| formula | space group | theory | remark | result |
|---|---|---|---|---|
| CrPd6Zn | P4/mmm | r2SCAN | - | magnetic moment 0.00 μB per formula unit |
| F13Tl5Zn2 | I4/mmm, tetragonal | r2SCAN | - | net moment 0.00 μB/formula unit |
| CoFeHfScSi2 | Pmn2_1, orthorhombic | r2SCAN | - | magnetic moment 0.00 μB per formula unit |
| Co3FeNi | Cm, monoclinic | PBEsol | another spin order may be lower | net magnetic moment 7.93 μB per formula unit |